PBEsol gives neutral V(Zr) in Hf5ZrN6 (space group R32) (48-atom simulation cell, with respect to the elemental phases) a formation energy of 4.06 eV.